DFT results

Formula  Theory  Electron barrier from the first layer into the second [eV]  Hole barrier from the first layer into the second [eV]  Calculated first layer's gap [eV]  Calculated second layer's gap [eV]
AlP0.5625Sb0.4375/GaP0.5Sb0.5 heterojunction, pseudomorphic on AlAs(001)  HSE06 + spin-orbit coupling  0.412  -0.408  1.28  1.28